First-principles data

Within r²SCAN, N3 Zr4 (space group C2/m, #12) is found to have a mean atoms-in-molecules (AIM) charge on Zr of 1.43 e and a mean atoms-in-molecules (AIM) charge on N of -1.91 e. Within r²SCAN + spin-orbit coupling, n-type conduction in rhombohedral bismuth (remark: The undoped crystal's own electrons and holes change the coefficient by 10 μV/K or more up to 10¹⁹ per cm³ at 300 K, up to 10¹⁹ at 600 K and up to 10²⁰ at 900 K, and the second set's often at heavier doping and lower temperature too. Those values hang on the overlap, and on giving electrons and holes the same relaxation time. r2SCAN can close a real gap. HSE06 gives these bands no gap) is found to have a thermopower at 900 K for a doping level of 1e+18 cm⁻³ of -13 uV/K, a thermopower at 900 K for a doping level of 1e+19 cm⁻³ of -24 uV/K, a thermopower at 900 K for a doping level of 1e+20 cm⁻³ of -96 uV/K and a thermopower at 900 K for a doping level of 1e+21 cm⁻³ of -133 uV/K.